Calculations on CdHgZn5Se7 (R3m) with PBEsol yield a lowest optical-branch frequency at the BZ center (negative for an imaginary mode) of 19.52 cm-1. Calculations on wurtzite cadmium selenide (No. 186) (+1.12% shear strain between [1-100] and [0001]) with r2SCAN yield a lowest optical-branch frequency at the BZ center (negative for an imaginary mode) of 33.97 cm-1, a lattice thermal conductivity (κ_xx + κ_yy + κ_zz)/3 at 300 K of 7.450 W m⁻¹ K⁻¹, a c-axis component of the lattice thermal conductivity tensor at 300 K of 7.636 W m⁻¹ K⁻¹ and a κ_l,avg (300 K, no isotope scattering) of 7.624 W m⁻¹ K⁻¹. When unstrained CdSe (hexagonal, P63mc) is measured, the thermal conductivity is 6.9 W/(m K) (single crystal, along c). When unstrained CdSe (wurtzite, P63mc) is measured, the thermal conductivity is 0.09 W/(cm K), or 9 W/(m K) (300 K).